First-principles data

r2SCAN+rVV10 gives an orthorhombic SrZrO3(010)/Cu(100) junction (remark: it rests on a soft mode; this method missed its lab check) a cross-plane DC dielectric constant of the film of 34.5.

r2SCAN+rVV10 gives an YAlO3(110)/Ti(0001) junction, which rearranged (remark: this method missed its lab check) a cross-plane DC dielectric constant of the film of 16.1.

r2SCAN+rVV10 gives Fm-3m SrF2(111) on monolayer SnS2 (remark: this method missed its lab check) a cross-plane DC dielectric constant of the film of 6.39.

r2SCAN+rVV10 gives R-3c Ga2O3(0001) on Fm-3m Pt(111) (remark: this method missed its lab check) a cross-plane DC dielectric constant of the film of 17.8.

r2SCAN+rVV10 predicts that P21 HfZrO4(10-2) on Fm-3m Pt(111) (remark: this method missed its lab check) has a cross-plane DC dielectric constant of the film of 20.8.